- SnMnLaCaO6 (#1): r2SCAN+U magnetic moment per atom 0.4 μB per atom